Computed values

With r²SCAN+U, we obtain for TaMoO4 (Cmmm) a unit cell volume (12 atoms) of 143.9 Å³.